DFT results

[r2SCAN+U] Cu3FeGa2Rh2O9 [P-6m2]: E(lowest collinear) − E(spin spiral) = 20.6 meV per magnetic atom, spin-spiral twist rate q = 779 ° per nm, spin-spiral wavelength λ = 5 Å, angle away from parallel or antiparallel alignment for the spiral's nearest rotating spins = 60 deg